Simulation summary

V6GaAs (#200)
functional: r²SCAN
11 component of the elastic stiffness tensor in Voigt notation: 306 GPa
12 component of the elastic stiffness tensor in Voigt notation: 136 GPa
44 component of the elastic stiffness tensor in Voigt notation: 60.0 GPa

NiAgZn4 (C2/m)
functional: r²SCAN
46 component of the elastic stiffness tensor in Voigt notation: -5.6 GPa

Ca2CuIn (#123)
functional: r²SCAN
11 component of the elastic stiffness tensor in Voigt notation: 63.0 GPa
12 component of the elastic stiffness tensor in Voigt notation: 18.3 GPa
13 component of the elastic stiffness tensor in Voigt notation: 34.5 GPa
33 component of the elastic stiffness tensor in Voigt notation: 58.4 GPa
44 component of the elastic stiffness tensor in Voigt notation: 33.3 GPa
66 component of the elastic stiffness tensor in Voigt notation: 25.8 GPa

Ba3NbF10 (#63)
functional: r²SCAN
11 component of the elastic stiffness tensor in Voigt notation: 98.2 GPa
12 component of the elastic stiffness tensor in Voigt notation: 49.0 GPa
13 component of the elastic stiffness tensor in Voigt notation: 55.3 GPa
22 component of the elastic stiffness tensor in Voigt notation: 96.3 GPa
23 component of the elastic stiffness tensor in Voigt notation: 47.5 GPa
33 component of the elastic stiffness tensor in Voigt notation: 111 GPa

Mg2Ga5Al2 (#2)
functional: r²SCAN
24 component of the elastic stiffness tensor in Voigt notation: -3.8 GPa
26 component of the elastic stiffness tensor in Voigt notation: -0.9 GPa

C14H9IN2 (P-1)
functional: r²SCAN+rVV10
11 component of the elastic stiffness tensor in Voigt notation: 13.4 GPa
12 component of the elastic stiffness tensor in Voigt notation: 9.8 GPa
13 component of the elastic stiffness tensor in Voigt notation: 8.7 GPa
22 component of the elastic stiffness tensor in Voigt notation: 21.4 GPa
23 component of the elastic stiffness tensor in Voigt notation: 13.2 GPa
33 component of the elastic stiffness tensor in Voigt notation: 24.0 GPa

KCuNpS3 (#63)
functional: r²SCAN
44 component of the elastic stiffness tensor in Voigt notation: 5.5 GPa
55 component of the elastic stiffness tensor in Voigt notation: 34.2 GPa
66 component of the elastic stiffness tensor in Voigt notation: 19.3 GPa

Ca(VO)2(PO4)2·4H2O (#1)
functional: r²SCAN+U
24 component of the elastic stiffness tensor in Voigt notation: -0.8 GPa
25 component of the elastic stiffness tensor in Voigt notation: -2.3 GPa
26 component of the elastic stiffness tensor in Voigt notation: -0.5 GPa
34 component of the elastic stiffness tensor in Voigt notation: 2.7 GPa
35 component of the elastic stiffness tensor in Voigt notation: 3.2 GPa
36 component of the elastic stiffness tensor in Voigt notation: 1.2 GPa

UFe4P12 (Im-3)
functional: r²SCAN
11 component of the elastic stiffness tensor in Voigt notation: 354 GPa
12 component of the elastic stiffness tensor in Voigt notation: 79.7 GPa
44 component of the elastic stiffness tensor in Voigt notation: 128 GPa

Co2PdTe4 (Fd-3m)
functional: r²SCAN
11 component of the elastic stiffness tensor in Voigt notation: 121 GPa
12 component of the elastic stiffness tensor in Voigt notation: 72.1 GPa
44 component of the elastic stiffness tensor in Voigt notation: 36.0 GPa

Mg8Pd2Pt (#71)
functional: r²SCAN
44 component of the elastic stiffness tensor in Voigt notation: 50.3 GPa
55 component of the elastic stiffness tensor in Voigt notation: 45.1 GPa
66 component of the elastic stiffness tensor in Voigt notation: 43.3 GPa

BiCu2S3 (#43)
functional: r²SCAN
44 component of the elastic stiffness tensor in Voigt notation: 13.8 GPa
55 component of the elastic stiffness tensor in Voigt notation: 17.5 GPa
66 component of the elastic stiffness tensor in Voigt notation: 10.4 GPa

UAsSe (#129)
functional: r²SCAN
11 component of the elastic stiffness tensor in Voigt notation: 149 GPa
12 component of the elastic stiffness tensor in Voigt notation: 65.2 GPa
13 component of the elastic stiffness tensor in Voigt notation: 47.8 GPa
33 component of the elastic stiffness tensor in Voigt notation: 129 GPa
44 component of the elastic stiffness tensor in Voigt notation: 50.0 GPa
66 component of the elastic stiffness tensor in Voigt notation: 72.2 GPa

NiCu (#12)
functional: r²SCAN
11 component of the elastic stiffness tensor in Voigt notation: 308 GPa
12 component of the elastic stiffness tensor in Voigt notation: 129 GPa
13 component of the elastic stiffness tensor in Voigt notation: 140 GPa
22 component of the elastic stiffness tensor in Voigt notation: 295 GPa
23 component of the elastic stiffness tensor in Voigt notation: 149 GPa
33 component of the elastic stiffness tensor in Voigt notation: 279 GPa

Nd3Ni13B2 (#191)
functional: r²SCAN
11 component of the elastic stiffness tensor in Voigt notation: 255 GPa
12 component of the elastic stiffness tensor in Voigt notation: 108 GPa
13 component of the elastic stiffness tensor in Voigt notation: 106 GPa
33 component of the elastic stiffness tensor in Voigt notation: 291 GPa
44 component of the elastic stiffness tensor in Voigt notation: 70.8 GPa

BaMgAu (#129)
functional: r²SCAN
11 component of the elastic stiffness tensor in Voigt notation: 49.9 GPa
12 component of the elastic stiffness tensor in Voigt notation: 20.8 GPa
13 component of the elastic stiffness tensor in Voigt notation: 17.7 GPa
33 component of the elastic stiffness tensor in Voigt notation: 13.2 GPa
44 component of the elastic stiffness tensor in Voigt notation: 13.7 GPa
66 component of the elastic stiffness tensor in Voigt notation: 11.3 GPa

RhIrP6 (#12)
functional: r²SCAN
44 component of the elastic stiffness tensor in Voigt notation: 118 GPa
55 component of the elastic stiffness tensor in Voigt notation: 120 GPa
66 component of the elastic stiffness tensor in Voigt notation: 115 GPa
15 component of the elastic stiffness tensor in Voigt notation: -0.4 GPa
25 component of the elastic stiffness tensor in Voigt notation: 0.0 GPa
35 component of the elastic stiffness tensor in Voigt notation: 0.4 GPa

C5H11Cl2N3 (#4)
functional: r²SCAN+rVV10
44 component of the elastic stiffness tensor in Voigt notation: 9.8 GPa
55 component of the elastic stiffness tensor in Voigt notation: 9.6 GPa
66 component of the elastic stiffness tensor in Voigt notation: 7.9 GPa
15 component of the elastic stiffness tensor in Voigt notation: -4.2 GPa
25 component of the elastic stiffness tensor in Voigt notation: -1.7 GPa
35 component of the elastic stiffness tensor in Voigt notation: -6.5 GPa

Ba2Pt6SnP (C2/m)
functional: r²SCAN
11 component of the elastic stiffness tensor in Voigt notation: 146 GPa
12 component of the elastic stiffness tensor in Voigt notation: 84.8 GPa
13 component of the elastic stiffness tensor in Voigt notation: 86.3 GPa
22 component of the elastic stiffness tensor in Voigt notation: 150 GPa
23 component of the elastic stiffness tensor in Voigt notation: 92.8 GPa
33 component of the elastic stiffness tensor in Voigt notation: 154 GPa

Co2NiPd (#129)
functional: r²SCAN
11 component of the elastic stiffness tensor in Voigt notation: 378 GPa
12 component of the elastic stiffness tensor in Voigt notation: 84.0 GPa
13 component of the elastic stiffness tensor in Voigt notation: 161 GPa
33 component of the elastic stiffness tensor in Voigt notation: 258 GPa
44 component of the elastic stiffness tensor in Voigt notation: 119 GPa
66 component of the elastic stiffness tensor in Voigt notation: 45.7 GPa

BaAu2SnS4 (#20)
functional: r²SCAN+rVV10 and r²SCAN
44 component of the elastic stiffness tensor in Voigt notation: 11.6 GPa
55 component of the elastic stiffness tensor in Voigt notation: 22.9 GPa
66 component of the elastic stiffness tensor in Voigt notation: 17.0 GPa

YRhF6 (#148)
functional: r²SCAN
11 component of the elastic stiffness tensor in Voigt notation: 35.4 GPa
12 component of the elastic stiffness tensor in Voigt notation: -7.7 GPa
13 component of the elastic stiffness tensor in Voigt notation: 19.4 GPa
33 component of the elastic stiffness tensor in Voigt notation: 63.9 GPa
44 component of the elastic stiffness tensor in Voigt notation: 37.9 GPa
14 component of the elastic stiffness tensor in Voigt notation: -17.3 GPa

KHC4O4F2 (#57)
functional: r²SCAN+rVV10
44 component of the elastic stiffness tensor in Voigt notation: 7.2 GPa
55 component of the elastic stiffness tensor in Voigt notation: 3.9 GPa
66 component of the elastic stiffness tensor in Voigt notation: 22.6 GPa

La2ScZrAs4 (#10)
functional: r²SCAN
44 component of the elastic stiffness tensor in Voigt notation: 70.6 GPa
55 component of the elastic stiffness tensor in Voigt notation: 70.0 GPa
66 component of the elastic stiffness tensor in Voigt notation: 52.6 GPa
15 component of the elastic stiffness tensor in Voigt notation: -21.9 GPa
25 component of the elastic stiffness tensor in Voigt notation: 21.8 GPa
35 component of the elastic stiffness tensor in Voigt notation: -0.3 GPa

Cu5Au2Si (#139)
functional: r²SCAN
11 component of the elastic stiffness tensor in Voigt notation: 239 GPa
12 component of the elastic stiffness tensor in Voigt notation: 90.2 GPa
13 component of the elastic stiffness tensor in Voigt notation: 154 GPa
33 component of the elastic stiffness tensor in Voigt notation: 166 GPa
44 component of the elastic stiffness tensor in Voigt notation: 79.7 GPa
66 component of the elastic stiffness tensor in Voigt notation: 10.4 GPa

BaMgCoF6 (#15)
functional: r²SCAN+U
44 component of the elastic stiffness tensor in Voigt notation: 33.0 GPa
55 component of the elastic stiffness tensor in Voigt notation: 32.5 GPa
66 component of the elastic stiffness tensor in Voigt notation: 24.3 GPa
15 component of the elastic stiffness tensor in Voigt notation: 13.8 GPa
25 component of the elastic stiffness tensor in Voigt notation: -14.1 GPa
35 component of the elastic stiffness tensor in Voigt notation: -0.8 GPa

Y4BiTe2Se (#10)
functional: r²SCAN+rVV10
44 component of the elastic stiffness tensor in Voigt notation: 57.2 GPa
55 component of the elastic stiffness tensor in Voigt notation: 55.6 GPa
66 component of the elastic stiffness tensor in Voigt notation: 38.7 GPa
15 component of the elastic stiffness tensor in Voigt notation: -22.4 GPa
25 component of the elastic stiffness tensor in Voigt notation: 24.7 GPa
35 component of the elastic stiffness tensor in Voigt notation: 0.9 GPa

V5Mo4Mn (#123)
functional: r²SCAN
11 component of the elastic stiffness tensor in Voigt notation: 345 GPa
12 component of the elastic stiffness tensor in Voigt notation: 106 GPa
13 component of the elastic stiffness tensor in Voigt notation: 111 GPa
33 component of the elastic stiffness tensor in Voigt notation: 345 GPa
44 component of the elastic stiffness tensor in Voigt notation: 52.3 GPa
66 component of the elastic stiffness tensor in Voigt notation: 57.8 GPa

Sr2PdSi (#160)
functional: r²SCAN+rVV10
11 component of the elastic stiffness tensor in Voigt notation: 65.1 GPa
12 component of the elastic stiffness tensor in Voigt notation: 26.3 GPa
13 component of the elastic stiffness tensor in Voigt notation: 8.1 GPa
33 component of the elastic stiffness tensor in Voigt notation: 36.1 GPa
44 component of the elastic stiffness tensor in Voigt notation: 3.7 GPa
14 component of the elastic stiffness tensor in Voigt notation: 1.7 GPa

MgGa2Te4 (I-4)
functional: r²SCAN+rVV10
16 component of the elastic stiffness tensor in Voigt notation: 0.7 GPa

ZrNiCuAl (#216)
functional: r²SCAN
11 component of the elastic stiffness tensor in Voigt notation: 210 GPa
12 component of the elastic stiffness tensor in Voigt notation: 125 GPa
44 component of the elastic stiffness tensor in Voigt notation: 66.8 GPa

BaZnCr2O8 (#148)
functional: r²SCAN
11 component of the elastic stiffness tensor in Voigt notation: 111 GPa
12 component of the elastic stiffness tensor in Voigt notation: 35.4 GPa
13 component of the elastic stiffness tensor in Voigt notation: 38.9 GPa
33 component of the elastic stiffness tensor in Voigt notation: 67.1 GPa
44 component of the elastic stiffness tensor in Voigt notation: 35.9 GPa
14 component of the elastic stiffness tensor in Voigt notation: 11.1 GPa